Simulation summary

We ran r2SCAN meta-GGA on a self-trapped hole polaron in orthorhombic YWB4 in Pbam (remark: no self-trapped carrier was found) and found that its trapping energy is 0.00 eV.
When a self-trapped hole in 1T-TiS2 in P-3m1 is calculated with r²SCAN+rVV10 (remark: no self-trapped carrier was found), the trapping energy is 0.00 eV.
We ran r2SCAN meta-GGA on an electron trapped by its own lattice distortion in monoclinic Ag2P3 in C2/m (remark: no self-trapped carrier was found) and found that its trapping energy is 0.00 eV.
When an electron trapped by its own lattice distortion in tetragonal Hf2Pd2AlSb in I-42d is calculated with r2SCAN meta-GGA (remark: no self-trapped carrier was found), the trapping energy is 0.00 eV.
We ran r2SCAN meta-GGA on a self-trapped electron in RhF3 in R-3c and found that its trapping energy is 0.02 eV, its level below conduction band is 0.29 eV, its distortion energy is 0.27 eV and its hopping barrier is 0.02 eV.
We ran r2SCAN meta-GGA on a self-trapped electron in SrAl4O7 in C2/c (remark: no self-trapped carrier was found) and found that its trapping energy is 0.00 eV.
We ran r2SCAN meta-GGA on a self-trapped hole in YSc3O6 in P21/m and found that its trapping energy is 0.32 eV, its level above valence band is 1.44 eV and its distortion energy is 1.12 eV.